{"formula": "ilmenite-type cadmium metastannate", "xc": "DFT (r2SCAN)", "magnetic moment [μB/formula unit]": 0.00}
{"formula": "Ru3Ir2Co5", "sg": "P3m1", "xc": "v2-sregTM", "remark": "another spin order may be lower", "magnetic moment per formula unit [μB]": 8.61}
{"formula": "Cs2Cu3SnF12", "sg": "R-3m", "xc": "DFT (r2SCAN)", "magnetic moment [μB per formula unit]": 1.00}
{"formula": "LaCoHf2N4", "sg": "Immm", "xc": "DFT (r2SCAN)", "net magnetic moment [μB/formula unit]": 0.00}
{"formula": "Y2HgO4", "sg": "C2/m", "xc": "DFT (r2SCAN)", "total spin moment [μB/formula unit]": 0.00}
{"formula": "Cu2GeTe3 (copper germanium telluride)", "sg": "Pm", "xc": "rev-vdW-DF2", "net moment per formula unit [μB]": 0.00}
{"formula": "Co2PdNi3", "sg": "P2/m", "xc": "DFT-PBEsol", "remark": "another spin order may be lower", "magnetic moment per formula unit [μB]": 5.70}
{"formula": "Pb2ScNbO6 (PSN)", "sg": "R3m", "xc": "r2SCAN+rVV10", "total spin moment per formula unit [μB]": 0.00}
{"formula": "CrPd2Cu", "sg": "Fmmm", "xc": "DFT-PBEsol", "remark": "doubtful: it relaxed to a cell whose proportions differ from the given one's by over 8%", "total magnetic moment [μB per formula unit]": 0.00}
{"formula": "GdTaO4", "sg": "P2/c", "xc": "optB88-vdW+U+SOC", "remark": "other calculations of this phase find no net moment", "magnetic moment [μB/formula unit]": 6.95}
{"formula": "Cs2TeS3", "sg": "Cc", "xc": "HSEsol", "net magnetic moment [μB/formula unit]": 0.00}
{"formula": "ScRh2Cu5Zn2", "sg": "P4/mmm", "xc": "DFT (r2SCAN)", "net magnetic moment [μB per formula unit]": 0.00}
{"formula": "MnBe2P2", "sg": "P-3m1", "xc": "r2SCANh", "total magnetic moment [μB/formula unit]": 0.00}
{"formula": "Ba3PaV2O9", "sg": "Cm", "xc": "r2SCAN+U", "magnetic moment per formula unit [μB]": 3.0}
{"formula": "Li4V3O8", "sg": "R-3m", "xc": "r2SCAN+U", "magnetic moment [μB per formula unit]": 0.00}
{"formula": "Gd2TlN", "sg": "P6_3/mmc", "xc": "DFT (r2SCAN)", "net moment [μB/formula unit]": 0.00}
{"formula": "CaTi5Ag", "sg": "Cmc21", "xc": "DFT (r2SCAN)", "remark": "the magnetic order is undecided", "net moment [μB/formula unit]": 0.00}
{"formula": "Sr3Sn2O5S2", "sg": "I4/mmm", "xc": "r2SCAN+rVV10", "total magnetic moment [μB/formula unit]": 0.00}
{"formula": "Cd2Mn2SSe3", "sg": "P1", "xc": "CAM-B3LYP", "total magnetic moment per formula unit [μB]": 0.00}
{"formula": "FeNiCu", "sg": "Imm2", "xc": "DFT (r2SCAN)", "total magnetic moment [μB per formula unit]": 3.6}
{"formula": "CrF4 (chromium(IV) fluoride)", "sg": "P2_1/c", "xc": "hybrid DFT (HSE06)", "remark": "other calculations of this phase find no net moment", "total spin moment [μB per formula unit]": 2.0}
{"formula": "Sn6SiO8", "sg": "F-43m", "xc": "DFT (r2SCAN)", "total spin moment [μB/formula unit]": 0.00}
{"formula": "Li3NbO3", "sg": "C2/m", "xc": "DFT (r2SCAN)", "total magnetic moment [μB per formula unit]": 0.00}
{"formula": "NaMgCrF6", "sg": "P321", "xc": "DFT (r2SCAN)", "remark": "another spin order may be lower", "total spin moment [μB/formula unit]": 3.00}
{"formula": "Ca2MnPt2", "sg": "Immm", "xc": "DFT (r2SCAN)", "total magnetic moment [μB/formula unit]": 0.00}
{"formula": "CoZn2Sb2O8", "sg": "C2/c", "xc": "PBE+U", "remark": "another spin order may be lower", "net moment [μB/formula unit]": 3.00}
{"formula": "B3P3N8", "sg": "P-4", "xc": "hybrid DFT (HSE06)", "magnetic moment [μB per formula unit]": 0.00}
{"formula": "AlTh2TaO8", "sg": "P2", "xc": "DFT (r2SCAN)", "magnetic moment [μB per formula unit]": 0.00}
{"formula": "Sr3Bi2Te2S4", "sg": "R-3m", "xc": "vdW-DF-cx", "magnetic moment [μB per formula unit]": 0.00}
{"formula": "Ag2InAlTe4", "sg": "I-4", "xc": "r2SCAN+rVV10", "total spin moment [μB per formula unit]": 0.00}
{"formula": "δ-lithium aluminium oxide", "xc": "DFT (r2SCAN)", "total magnetic moment [μB per formula unit]": 0.00}
{"formula": "ThFe2B2", "sg": "I4/mmm", "xc": "DFT-PBEsol", "total spin moment [μB/formula unit]": 0.00}